Calculated properties

Formula & Symmetry & Case & Theory & Remark & Result & measured \\
\hline
GaInCu2Ni2Ti2 & No. 115 & - & DFT-r2SCAN & - & spectral reflectance R(λ) at 450 nm 42 %; spectral reflectance R(λ) at 550 nm 43 %; spectral reflectance R(λ) at 633 nm 43 %; spectral reflectance R(λ) at 650 nm 43 % & - \\
Li3SbO4 & P2/c & interstitial Sb, in the growth that favours it most & r2SCAN with HSE06 band edges & further charges may be stable & formation energy at the VBM for charge state +5 -9.32 eV; formation energy at the VBM for charge state +4 -6.94 eV; formation energy at the VBM for charge state +3 -5.13 eV; formation energy at the VBM for charge state +1 3.29 eV & - \\
Ag2ZnSiS4 & I-4 & - & DFT-r2SCAN & - & calculated Eg 2.12 eV & Ag2ZnSiS4 (Pc): optical gap 3.28 eV \\
PdSb4 & P21/c & - & r2SCAN+rVV10 & - & Pd–Sb nearest-neighbor distance 2.71 angstrom & - \\
CrMnCo4 & C2/m & - & r2SCAN with spin–orbit coupling & - & magnetic anisotropy energy density 1.00 MJ/m³; magnetic anisotropy energy (MAE) 0.073 meV per magnetic atom; anisotropy field 2.3 T; hardness parameter κ 1.03; theoretical limit of the magnetic energy product (BH)_max 237 kJ/m³; spin magnetization 1.09 T & - \\
cubic potassium calcium chloride & - & - & r2SCAN+rVV10 & - & energy above the hull (EAH) 67 meV/atom; cohesive energy (E_coh) 3.98 eV/atom; D_calc 2.05 g/cm³ & KCaCl3 (chlorocalcite, Pnma): density 2.155 g/cm³ (calculated from unit cell, X-ray) \\
Pt5Pd5Ti2 & No. 12 & - & DFT-r2SCAN & - & unscreened free-electron (Drude) plasma energy 3.20 eV; lowest unscreened intraband plasma energy over electric-field directions 2.96 eV; energy of the lowest plasmon mode 22.04 eV; plasmonic FOM (−Re ε/Im ε) at 633 nm 0.08; solar energy absorption of an opaque layer 33 %; T_lum (film thickness 10 nm) 11 % & - \\
Hf2CrBa3O9 & No. 12 & - & r2SCAN+U & - & oxygen 2p occupation number per atom 5.1; O 2p-band center vs. VBM (occupied states) -2.20 eV & - \\
PtAg2Zn3 & Cmmm & - & DFT-r2SCAN & - & D(EF) with spin-orbit interaction 0.29 per eV per atom & - \\
MoSe2 (0001) deposited on cubic GaN (110), fit 3 & - & - & r2SCAN+rVV10 & - & work of separation W_sep 0.392 J/m^2; d_min (film–substrate) 3.11 angstrom; potential step due to the interface dipole -0.252 eV & - \\
Co2SrAs2 & No. 139 & (001) slab, terminated by half a layer of Sr, with As beneath & DFT-r2SCAN & - & E_surf 0.80 J/m^2 & - \\
Ti2Ta3Mo4 & I4/mmm & (110) surface & DFT (LDA) & - & E_surf 2.68 J/m^2 & - \\
In2Te2Se & No. 109 & - & r2SCAN+rVV10 & without LO-TO splitting & top zone-centre optical mode 225 cm⁻¹ & - \\
Ge2SiAs3 & C2/m & - & DFT-HSE06 & - & calculated minimum direct band gap 1.45 eV & - \\
Cu5IrLa3 & No. 187 & neutral V_La center & DFT-r2SCAN & - & ΔM_tot per vacancy 0.00 μ_B & - \\
Er4Sb3 & No. 220 & - & r2SCAN+rVV10 & - & color coordinate L* 66; a* value 7; color parameter b* -3; C* (CIELAB color) 8 & - \\
Mo2WNb3 & No. 74 & - & DFT-r2SCAN & - & mean net atomic charge of Nb from Bader analysis 0.61 e; mean net atomic charge of W from Bader analysis -0.78 e; mean net atomic charge of Mo from Bader analysis -0.53 e & - \\
TaNaSe2 & No. 187 & - & DFT-r2SCAN & - & unit-cell parameter a 3.535 angstrom; lattice parameter c 7.510 angstrom; D_calc 7.394 g/cm³; mean NN distance 2.700 angstrom & - \\
CaPd3F9 & Cc & - & r2SCAN shifted to the HSE06 gap & - & calculated optical absorption onset relative to Eg 0.02 eV; threshold energy for direct absorption of 10 per micrometer 2.25 eV; direct absorption coefficient at 589 nm 0.00 per μm; maximum theoretical PV efficiency for a 0.5-micrometer-thick absorber (direct absorption only) 17.9 % & - \\
AuScAs2 & No. 129 & - & DFT-r2SCAN & - & D_calc 8.70 g/cm³ & - \\
Y3RuIn3Ge2 & P-62m & - & DFT-r2SCAN & - & Ru–In nearest-neighbor distance 2.78 angstrom; In–Ge nearest-neighbor distance 2.83 angstrom; Y–Ru nearest-neighbor distance 2.97 angstrom & - \\
Al2Zn4Ag5Cu & No. 25 & - & DFT-PBEsol & - & average volume per atom 15.0 Å3/atom & - \\
CaV2O6 & Pbcn & - & r2SCAN+U & - & E_form -2.68 eV/atom & CaV2O6 (C2/m): formation enthalpy -2329.3 kJ/mol, or -2.6824 eV/atom (single crystal, 298 K) \\
chalcopyrite NaPN2 & No. 122 & - & HSE06+BSE & - & Eb (lowest direct exciton) 0.691 eV; excitation energy of the lowest-lying bright excitonic state 5.611 eV; refractive index at 589 nm including excitonic effects 2.006 & - \\